r²SCAN gives Zr2In5 in P4/mbm a lightness (L*) of 78, an a* value of 0.00, a b* coordinate in CIELAB colour space of 2 and a CIELAB chroma of 2.
r²SCAN gives Mg3RhAu2 in P4/mmm, tetragonal a lightness (L*) of 88, an a* value of 3, a b* coordinate in CIELAB colour space of 6 and a CIELAB chroma of 7.
r²SCAN predicts that NiPdGa in P4/nmm, tetragonal has a lightness (L*) of 76, an a* value of 3, a b* coordinate in CIELAB colour space of 2 and a CIELAB chroma of 3.
r²SCAN gives Ca5AuGa2 in I4/mcm, tetragonal a lightness (L*) of 83, an a* value of -3, a b* coordinate in CIELAB colour space of -4 and a CIELAB chroma of 4.
r²SCAN+rVV10 gives KGaSb in Pmmn, orthorhombic a lightness (L*) of 72, an a* value of -2, a b* coordinate in CIELAB colour space of -1 and a CIELAB chroma of 2.
r²SCAN predicts that SrAuSn in P-6m2 has a lightness (L*) of 77, an a* value of 8, a b* coordinate in CIELAB colour space of 11 and a CIELAB chroma of 14.
r²SCAN gives Sc3AgN in Imma, orthorhombic a lightness (L*) of 70, an a* value of -2, a b* coordinate in CIELAB colour space of 3 and a CIELAB chroma of 4.
r²SCAN predicts that Mg2Ag3Ga in P2/m has a lightness (L*) of 87, an a* value of 1, a b* coordinate in CIELAB colour space of -2 and a CIELAB chroma of 3.
r²SCAN gives SrLaPt8B2 in P6/mmm, hexagonal a lightness (L*) of 78, an a* value of 3, a b* coordinate in CIELAB colour space of 4 and a CIELAB chroma of 5.
r²SCAN predicts that ScMg3Pd2 in Pmc2_1, orthorhombic has a lightness (L*) of 85, an a* value of 0.00, a b* coordinate in CIELAB colour space of 6 and a CIELAB chroma of 6.
r²SCAN predicts that NiPt in I4/mmm, tetragonal has a lightness (L*) of 87, an a* value of 1 and a b* coordinate in CIELAB colour space of 3.
r²SCAN predicts that Zr3Rh2IrAl3 in P-62m, hexagonal has a lightness (L*) of 78, an a* value of 1, a b* coordinate in CIELAB colour space of 1 and a CIELAB chroma of 2.
r²SCAN predicts that Ti2Mn2Sn in Cmmm, orthorhombic has a lightness (L*) of 76, an a* value of 0.00, a b* coordinate in CIELAB colour space of -1 and a CIELAB chroma of 1.
r²SCAN predicts that Mg3Au3Al2 in P6_3/mcm, hexagonal has a lightness (L*) of 89, an a* value of 0.00, a b* coordinate in CIELAB colour space of 2 and a CIELAB chroma of 2.
r²SCAN gives Ti2Pt2Zn in P4/mbm, tetragonal a lightness (L*) of 80, an a* value of 0.00, a b* coordinate in CIELAB colour space of 4 and a CIELAB chroma of 4.
r²SCAN gives Mg3Pd in Cmcm, orthorhombic a lightness (L*) of 93, an a* value of -2, a b* coordinate in CIELAB colour space of 2 and a CIELAB chroma of 3.